Formula & Symmetry & Functional & Color coordinate L* & a* (CIELAB colour) & CIELAB yellow-blue coordinate b* & C* \\
\hline
HfTi$_2$Al & Cmcm & DFT (r2SCAN) & 79 & -1 & 1 & 1 \\
ordered Ta$_{0.25}$Nb$_{0.75}$Zn$_2$ & P3m1 & DFT (r2SCAN) & 78 & 1 & 5 & 5 \\
ordered SrZn$_2$In$_{1.5}$Al$_{0.5}$ & P$\bar{4}$m2 & DFT (r2SCAN) & 81 & -1 & 4 & 4 \\
Pd$_9$Zn$_2$Bi & P4/mmm & DFT (r2SCAN) & 84 & 0.00 & 1 & 1 \\
La$_2$Rh$_3$SnGe$_4$ & P$\bar{4}$m2 & DFT (r2SCAN) & 75 & 1 & 2 & 2 \\
CoNiRh$_4$Ga$_2$ & P4/mmm & DFT (r2SCAN) & 81 & 0.00 & 0.00 & 1 \\
Pd2ZrIn & Fm-3m & DFT (r2SCAN) & 69 & -4 & 4 & 6 \\
CaAgO$_2$ & Cmmm & DFT (r2SCAN) & 67 & 5 & 12 & 13 \\
Pd5AgGa & P4/mmm & DFT (r2SCAN) & 81 & 0.00 & 4 & 4 \\
AuGeTe & Pca2$_1$ & DFT (r2SCAN) & 80 & 2 & 1 & 3 \\
La$_2$Au$_3$Sn & Pmm2 & DFT (r2SCAN) & 74 & 0.00 & 4 & 4 \\
BaMgCu2 & P63/mmc & DFT (r2SCAN) & 83 & -3 & 15 & 16 \\
Ca$_2$Mg$_5$Zn$_2$Al & P4/mbm & DFT (r2SCAN) & 91 & 1 & 6 & 6 \\
Ba$_2$YSe$_3$ & C2/m & r2SCAN+rVV10 & 37 & -5 & -14 & 14 \\
ScPtP & P21/m & DFT (r2SCAN) & 75 & 0.00 & 1 & 1 \\
HfPtAu & I4mm & DFT (r2SCAN) & 68 & -2 & -8 & 8 \\
Sr$_2$Pd$_3$ZnSb$_4$ & P$\bar{4}$m2 & DFT (r2SCAN) & 65 & 5 & -7 & 9 \\
La$_6$SbAs$_5$ & C2/m & r2SCAN+rVV10 & 64 & 3 & -2 & 4 \\
CaLaNi6Pd2B2 & P6/mmm & DFT (r2SCAN) & 78 & 2 & 3 & 4 \\
Zr$_2$Ni$_2$SnSb & I$\bar{4}$2d & DFT (r2SCAN) & 73 & 1 & -1 & 1 \\
Zr$_2$RuPt$_5$ & Pbam & DFT (r2SCAN) & 79 & 0.00 & -2 & 2 \\
Pt$_2$ZnAl$_2$ & P4/mbm & DFT (r2SCAN) & 82 & 0.00 & -2 & 2 \\
Sc$_5$Ir$_4$Ag & P4/mmm & DFT (r2SCAN) & 77 & 4 & 21 & 22 \\
AuSc2N & #63 & DFT (r2SCAN) & 69 & -4 & -2 & 4 \\